Simulation summary

Task: estimate the DFT (PBEsol) result for TaVPt2Al2 intermetallic [P-4m2].
Answer: highest Gamma-point phonon wavenumber of the calculated cell 340.5 1/cm and enthalpy of mixing ΔH_mix from the F-43m end members TaPtAl and VPtAl 13.78 meV/atom

Task: estimate the PBEsol+U result for PbTiO3 (lead titanate) [Imma].
Answer: highest Gamma-point phonon wavenumber of the calculated cell 755.8 1/cm